We ran PBEsol on Ca₄Mn₃Zn [Pmm2, orthorhombic] and found that its E_form is 0.39 eV per atom.

When Zn2IrBr8 [C2/m] is calculated with r2SCAN+rVV10, the E_form is -0.66 eV per atom.

We ran r2SCAN on Li₃WN₃ [R3m, rhombohedral] and found that its E_form is -0.72 eV per atom.

When CsGa2RuO6 [Cmcm] is calculated with r2SCAN+rVV10, the E_form is -1.73 eV per atom.

We ran r2SCAN+D3(BJ) on CsRbAlInO₄ [P2/m, monoclinic] and found that its E_form is -2.00 eV per atom.

We ran r2SCAN+D3(BJ) on GaSbOS₂ [P4/nmm, tetragonal] and found that its E_form is -0.65 eV per atom.

We ran r2SCAN on Zn₂HfTiN₄ [P3m1, trigonal] and found that its E_form is -1.07 eV per atom.

We ran r2SCAN on V3AuC2 [P63/mmc] and found that its E_form is -0.48 eV per atom.

We ran r2SCAN+U on CuBe₂AlO₄ [P-3m1, trigonal] and found that its E_form is -2.71 eV per atom.

When Pd5Sn7 [I4mm] is calculated with r2SCAN, the E_form is -0.37 eV per atom.

We ran r2SCAN on VWSi₄ [C2/m, monoclinic] and found that its E_form is -0.36 eV per atom.

When Th₃HgC [Pm-3m, cubic] is calculated with r2SCAN, the E_form is -0.29 eV per atom.

When Hf₂S₄Br₃Cl [P1, triclinic] is calculated with PET-MAD-S 1.6+D3(BJ) (machine-learned potential), the E_form is -1.55 eV per atom.

We ran r2SCAN on Y₂Co [C2/m, monoclinic] and found that its E_form is -0.05 eV per atom.

We ran RPA@r2SCAN on CsLiZnS₂ [I-4m2, tetragonal] (remark: doubtful: it includes the strain energy of another functional's geometry) and found that its E_form is -1.44 eV per atom.

We ran HSE06 on YCuOSe [P4/nmm, tetragonal] and found that its E_form is -2.21 eV per atom.

When Hf₅Ta₂C₆O₂ [R-3m, rhombohedral] is calculated with r2SCAN, the E_form is -1.48 eV per atom.

When CoPd₂AuIn₂ [P-4m2, tetragonal] is calculated with PBEsol, the E_form is -0.12 eV per atom.

We ran r2SCAN on TiNiCuGa [F-43m, cubic] and found that its E_form is -0.43 eV per atom.

We ran LDA on CsSnGaF6 [P1] and found that its E_form is -2.72 eV per atom.

When MgCdSn2O6 [Pm] is calculated with PBEsol, the E_form is -1.74 eV per atom.

When LiMg₂InSb₄ [Pc, monoclinic] is calculated with r2SCAN, the E_form is -0.33 eV per atom.

We ran optB86b-vdW on MgSc₄Ag₂Zn [R-3m, rhombohedral] and found that its E_form is -0.24 eV per atom.

In experiments on VO2 (monoclinic, P21/c), the formation enthalpy is -713.8 kJ/mol (298 K). We ran r2SCAN on VO₂ [Pbca, orthorhombic] and found that its E_form is -2.62 eV per atom.

When AgAlTe2 [I-42d] is calculated with PBEsol+D3(BJ), the E_form is -0.20 eV per atom.

When Li₂AcBS₄ [I-42m, tetragonal] is calculated with PBEsol+SOC (remark: doubtful: it includes the strain energy of another functional's geometry), the E_form is -1.37 eV per atom.

When Nb₂VBi [P4₂/mmc, tetragonal] is calculated with r2SCAN, the E_form is 0.05 eV per atom.

When CaPbSn₂Te₄ [P2/m, monoclinic] is calculated with mBEEF (remark: doubtful: it includes the strain energy of another functional's geometry), the E_form is -0.65 eV per atom.

We ran r2SCAN+U on Ni6OF11 [Amm2] and found that its E_form is -2.15 eV per atom.

We ran RPA@r2SCAN on PdSi₂ [C2/m, monoclinic] and found that its E_form is -0.11 eV per atom.

We ran r2SCAN on CuGaCr4Se8 [F-43m] and found that its E_form is -0.79 eV per atom.

We ran r2SCAN+rVV10 on FrNaIn₂Bi₂ [P-3m1, trigonal] and found that its E_form is -0.35 eV per atom.